hexagonal ZnS by PBE+D3(BJ) → unit cell volume (4 atoms) 78.04 Å³
Cu₆Ag₄ZnCd (space group Amm2, No. 38) by MACE-MPA-0 (machine-learned potential) → unit cell volume 359.2 Å³, number of formula units Z 2, volume per atom 14.97 Å³
ordered SrAl₀.₇₅In₀.₂₅ (space group Pm, No. 6) by r²SCAN → unit cell volume 305.9 Å³, number of atoms in the cell 8, volume per atom 38.23 Å³
AuO₂ (space group Fmmm, No. 69) by rev-vdW-DF2 → unit cell volume (12 atoms) 198.4 Å³
ZrMo₂O₈ (space group P3̄m1, No. 164) by LDA → unit cell volume 166.2 Å³, number of formula units Z 1
Ca3Rh4In4 (space group I-43m) by r²SCAN → unit cell volume 513.5 Å³, number of formula units Z 2
SrBe₃O₄ (space group P6̄2c, No. 190) by revPBE → unit cell volume (Z = 2) 170.1 Å³
Sb2Al5P4As3 (space group R3m) by PET-MAD-S 1.6 (machine-learned potential) → unit cell volume (hexagonal axes) 1017 Å³, number of atoms in the cell 42, volume per atom 24.22 Å³